{"formula": "marcasite-type ruthenium diantimonide", "sg": "No. 58", "case": "arsenic atom occupying an antimony lattice site (AsSb), in the growth that favours it most", "xc": "r2SCAN with HSE06 band edges", "formation energy at the VBM for charge state +2 [eV]": 0.63, "formation energy at the VBM for charge state 0 [eV]": 0.27}
{"formula": "CH₇CuN₉", "sg": "No. 15", "xc": "r2SCAN+rVV10", "G [GPa]": 13.3, "modulus of elasticity in tension [GPa]": 34.7, "Poisson ratio": 0.31, "density [g/cc]": 2.16, "modulus of hydrostatic compression [GPa]": 23.9, "A^U": 3.7}
{"formula": "KAs₄O₆N₃(101̄0) surface", "sg": "No. 191", "case": "terminated by a half layer of O, with 2 As beneath", "xc": "r2SCAN", "depth of empty surface states below the conduction band minimum [eV]": 0.97, "scalar surface stress ½ Tr f (positive if tensile) [N/m]": -0.2}
{"formula": "Fe₂Rb₃S₄", "sg": "No. 62", "case": "at 300 K", "xc": "r2SCAN+rVV10", "wavenumber below which modes carry 50% of the heat in a polycrystal with 100 nm grains [1/cm]": 33, "wavenumber below which modes carry 90% of the heat in a polycrystal with 100 nm grains [1/cm]": 120}
{"formula": "zinc(II) sulfide (ZnS)", "sg": "No. 186", "xc": "r2SCAN", "max. thickness-shear k² [%]": 0.3, "maximum effective transverse piezoelectric coefficient e31,f [C/m2]": 0.14, "(e31,f²/ε)_max [GPa]": 0.3}
{"formula": "Ac3MnRe2N8", "sg": "P-3m1", "xc": "r2SCAN", "unscreened plasma frequency [eV]": 1.47, "RMS Fermi velocity [×10⁵ m/s]": 2.68, "resistivity–mean free path product (ρλ) [×10⁻¹⁶ Ω m²]": 65.0, "minimum unscreened plasma frequency [eV]": 1.40, "highest plasma frequency ωp in any direction [eV]": 1.61, "figure of merit ρλ along the optimal transport axis [×10⁻¹⁶ Ω m²]": 54.0}
{"formula": "ZnC₄N₂F₁₈As₂", "sg": "No. 14", "xc": "r2SCAN+rVV10", "hole DOS effective mass [m_e]": 11, "valence-band effective DOS at room temperature [cm^-3]": 9.4e+20, "energy offset between the first and second valence bands [eV]": 0.00}
{"formula": "Na2MnGa2O6", "sg": "C2/m", "xc": "r2SCAN+U shifted to the HSE06 gap", "refractive index along c* at a wavelength of 589 nm": 1.86, "index of refraction along a at a wavelength of 589 nm": 2.06, "index of refraction for b-polarized light (589 nm)": 2.08}
{"formula": "eta-uranyl oxide", "case": "+5.4% shear strain between [100] and [010]", "xc": "HSE06", "calculated band gap [eV]": 3.78, "observed": "unstrained UO3 (phase not stated): band gap 2.3 eV"}
{"formula": "CdAu2F12", "sg": "C2/c", "xc": "r2SCAN", "Cd-site Vzz [×10²¹ V/m²]": -3.48, "Cd-site field-gradient asymmetry parameter": 0.22}
{"formula": "SnAcKSe₃", "sg": "No. 11", "xc": "r2SCAN+rVV10", "Sn-site Vzz [×10²¹ V/m²]": -11.4, "Sn-site field-gradient asymmetry parameter": 0.06}
{"formula": "orthorhombic perovskite RhEuO₃", "xc": "r2SCAN", "Rh-site Vzz [×10²¹ V/m²]": 2.17, "Rh-site field-gradient asymmetry parameter": 0.43}